Calculated properties

AMSET without the carriers' screening of phonons (r2SCAN's bands fitted to HSE06's, with spin-orbit coupling) gives BeCdSi2P4 [I-4] a polar optical phonon (POP) fraction of intrinsic electron scattering at 600 K of 89 %, a ratio of the maximum n-type power factor along the best axis to the worst-axis power factor at the same carrier concentration (AMSET, 600 K) of 1.1, a peak n-type thermoelectric power factor S²σ at 600 K along the most favorable axis, from AMSET of 45.0 μW/(cm K²), an electrical conductivity at an electron concentration of 10¹⁹ cm⁻³ and 600 K (AMSET) of 109 S/cm and an electron drift mobility μ computed using AMSET at a carrier density of 10¹⁹ cm⁻³ and 600 K of 68 cm²/Vs.
r2SCAN+rVV10 predicts that LiAgCuBr₄ [Imma] has a convex hull distance ΔE_hull of 51 meV per atom, an E_coh of 2.87 eV atom⁻¹ and a ρ of 4.91 g/cc.
r2SCAN gives SrCa2Zn2Ga2 [R-3m] an E_form of -0.42 eV atom⁻¹.
r2SCAN gives a neutral carbon vacancy (V(C)) in Al₈C₃N₄ [R3̄m] (6c position, (x, y, z) = (0, 0, 0.19), carbon-rich environment) an unrelaxed formation energy E_f of 1.04 eV.